According to SCAN, HgMgSeTe [#31] has a conventional cell volume of 241.8 Å³, a number of formula units Z of 2 and a volume per atom of 30.22 Å³.
According to GGA-PBE, CoNi2Ru2Si10 [#44] has a conventional cell volume (Z = 2) of 418.3 Å³.